DFT results

| compound | symmetry | system | theory | result |
|---|---|---|---|---|
| alluaudite-like Na3In2(PO4)3(010) slab | - | top layer a half layer of Na2O4, then Na | r2SCAN | surface relaxation Δz of the outer O atoms (relative to the slab center, outward positive) -0.01 angstrom; surface relaxation Δz of the outer Na atoms (relative to the slab center, outward positive) 0.01 angstrom |
| Ag2CdGeO4 | I-4 | (110) surface, ending in half a plane of AgCd over O and O | r2SCAN | surface relaxation Δz of the outer Ag atoms (relative to the slab center, outward positive) -0.50 angstrom; surface relaxation Δz of the outer Cd atoms (relative to the slab center, outward positive) -0.96 angstrom |
| orthorhombic CaZnO2(010) slab | No. 33 | top layer O, then CaZn, O and CaZnO | r2SCAN | surface relaxation Δz of the outer O atoms (relative to the slab center, outward positive) -0.08 angstrom |
| orthorhombic RuAl6(001) slab | No. 63 | top layer a half layer of Al, then Al | r2SCAN | surface relaxation Δz of the outer Al atoms (relative to the slab center, outward positive) 0.01 angstrom |
| monoclinic CaO2(10-1) slab | No. 15 | top layer O, then Ca | r2SCAN | surface relaxation Δz of the outer O atoms (relative to the slab center, outward positive) 0.01 angstrom |
| hexagonal SrAg2Al3(10-11) slab | No. 191 | top layer a half layer of Al, then Ag | r2SCAN | surface relaxation Δz of the outer Al atoms (relative to the slab center, outward positive) -0.16 angstrom |
| K6Na3AlSb4 | P63/mmc | (0001) surface, ending in half a plane of Sb over 3 K | r2SCAN+rVV10 | surface relaxation Δz of the outer Sb atoms (relative to the slab center, outward positive) -0.39 angstrom |
| monoclinic CuMg9O10(113) slab | No. 12 | top layer CuMg9O10, then CuMg9O10 | r2SCAN | surface relaxation Δz of the outer Mg atoms (relative to the slab center, outward positive) 0.00 angstrom; surface relaxation Δz of the outer Cu atoms (relative to the slab center, outward positive) 0.16 angstrom |
| orthorhombic NaAg3O2(011) slab | No. 72 | top layer a half layer of Na, then O | r2SCAN | surface relaxation Δz of the outer Na atoms (relative to the slab center, outward positive) 0.13 angstrom |
| hexagonal Ba2IrO6(10-10) slab | No. 186 | top layer a half layer of Ba, then O | r2SCAN | surface relaxation Δz of the outer Ba atoms (relative to the slab center, outward positive) -0.38 angstrom |
| Cr3Si-type Nb3Pt(100) slab | - | top layer a half layer of Nb, then Nb2Pt | r2SCAN | surface relaxation Δz of the outer Nb atoms (relative to the slab center, outward positive) -0.20 angstrom |
| monoclinic Sn2P2Se6(001) slab | No. 14 | top layer Se, then Sn | r2SCAN+rVV10 | surface relaxation Δz of the outer Se atoms (relative to the slab center, outward positive) 0.12 angstrom |
| L21 ThAu2In(110) slab | - | top layer ThAu2In, then ThAu2In | r2SCAN | surface relaxation Δz of the outer Th atoms (relative to the slab center, outward positive) -0.28 angstrom; surface relaxation Δz of the outer Au atoms (relative to the slab center, outward positive) 0.20 angstrom; surface relaxation Δz of the outer In atoms (relative to the slab center, outward positive) 0.09 angstrom |
| CaIr2Ge2 | I4/mmm | (001) surface, ending in half a plane of Ca over Ge | r2SCAN | surface relaxation Δz of the outer Ca atoms (relative to the slab center, outward positive) -0.39 angstrom |
| orthorhombic C6H2Cl4InN2S4(110) slab | No. 63 | top layer Cl (out of N2H2Cl), then 2 Cl (out of S2Cl2), In, 2 S (out of S2Cl2), N2H2 (out of N2H2Cl) and C4Cl | r2SCAN+rVV10 | surface relaxation Δz of the outer Cl atoms (relative to the slab center, outward positive) -0.09 angstrom |
| hexagonal Ba2La3Si3O12F(10-11) slab | No. 176 | top layer a half layer of O, then a half layer of La, O, a half layer of O and Si | r2SCAN | surface relaxation Δz of the outer O atoms (relative to the slab center, outward positive) -0.16 angstrom |
| YbRh2Ge2 | I4/mmm | (103) surface, ending in Rh over Ge | r2SCAN | surface relaxation Δz of the outer Rh atoms (relative to the slab center, outward positive) -0.27 angstrom |
| rhombohedral Hf3NbC2N2(10-11) slab | No. 166 | top layer a half layer of Nb, then N | r2SCAN | surface relaxation Δz of the outer Nb atoms (relative to the slab center, outward positive) -0.28 angstrom |
| monoclinic SrYBS4(001) slab | No. 11 | top layer Sr, then S | r2SCAN | surface relaxation Δz of the outer Sr atoms (relative to the slab center, outward positive) -0.34 angstrom |
| Bi2GeO5 | Cmc21 | (310) surface, ending in O over O | r2SCAN | surface relaxation Δz of the outer O atoms (relative to the slab center, outward positive) -0.44 angstrom |
| monoclinic GdTa3O9(10-1) slab | No. 11 | top layer 2 O, then Gd and O | r2SCAN | surface relaxation Δz of the outer O atoms (relative to the slab center, outward positive) -0.02 angstrom |
| monoclinic CuTe2I(001) slab | No. 14 | top layer I, then 2 Te | r2SCAN+rVV10 | surface relaxation Δz of the outer I atoms (relative to the slab center, outward positive) 0.07 angstrom |
| BaCaGeS4 | P21/m | (001) surface, ending in Ba over S | r2SCAN+rVV10 | surface relaxation Δz of the outer Ba atoms (relative to the slab center, outward positive) -0.31 angstrom |
| hexagonal HoHSe(0001) slab | No. 187 | top layer a half layer of Se, then HoH | r2SCAN | surface relaxation Δz of the outer Se atoms (relative to the slab center, outward positive) -0.10 angstrom |
| α-Zr | P63/mmc | (10-10) surface, ending in Zr over Zr | r2SCAN | surface relaxation Δz of the outer Zr atoms (relative to the slab center, outward positive) -0.12 angstrom |
| orthorhombic Cs2WO4(101) slab | No. 62 | top layer O, then O | r2SCAN | surface relaxation Δz of the outer O atoms (relative to the slab center, outward positive) -0.31 angstrom |
| tetragonal La7GaBi2N2(103) slab | No. 139 | top layer a half layer of La, then Bi | r2SCAN+rVV10 | surface relaxation Δz of the outer La atoms (relative to the slab center, outward positive) -0.22 angstrom |
| Na2PtC2 | P-3m1 | (10-10) surface, ending in Na over PtC2 | r2SCAN | surface relaxation Δz of the outer Na atoms (relative to the slab center, outward positive) -0.21 angstrom |
| monoclinic SnNb5Se8(010) slab | No. 12 | top layer SnNb5Se8, then SnNb5Se8 | r2SCAN | surface relaxation Δz of the outer Sn atoms (relative to the slab center, outward positive) -0.53 angstrom |
| tetragonal Ba3GeO5(001) slab | No. 130 | top layer a half layer of Ba, then O | r2SCAN | surface relaxation Δz of the outer Ba atoms (relative to the slab center, outward positive) -0.30 angstrom |
| rhombohedral RbHoSe2(10-14) slab | No. 166 | top layer Se, then RbHo | r2SCAN+rVV10 | surface relaxation Δz of the outer Se atoms (relative to the slab center, outward positive) 0.02 angstrom |
| triclinic MgVF6(101) slab | No. 2 | top layer F, then 2 F | r2SCAN+U | surface relaxation Δz of the outer F atoms (relative to the slab center, outward positive) 0.03 angstrom |